First-principles data

r2SCAN+D3(BJ) predicts that Zn3InAlS6 (R3m) has a lowest Γ-point phonon frequency excluding acoustic modes (imaginary reported as negative) of 33.52 cm-1.
rigid-ion Morse (force field) predicts that Ca3ZnO4 (I4/mmm) has a lowest Γ-point phonon frequency excluding acoustic modes (imaginary reported as negative) of -146.2 cm-1.
HSE06 hybrid DFT predicts that Ag₅Al (P4/mmm) (uniaxial [100] strain of +1.5%, laterally clamped) has a lowest Γ-point phonon frequency excluding acoustic modes (imaginary reported as negative) of 55.35 cm-1.
PBEsol+D3(BJ) predicts that La₃AlO (Pm3̄m) (under +3.38% shear between [110] and [001]) has a lowest Γ-point phonon frequency excluding acoustic modes (imaginary reported as negative) of 87.78 cm-1.